orthorhombic Hf$_3$NiPt$_2$GaAl$_2$ (Amm2, orthorhombic)
functional: r2SCAN
permittivity at 633 nm (ε1): 6.5
permittivity at 633 nm (ε2): 27

tetragonal La$_2$AgAu$_4$Si$_3$ (P-4m2, tetragonal)
functional: r2SCAN
permittivity at 633 nm (ε1): 5.2
permittivity at 633 nm (ε2): 19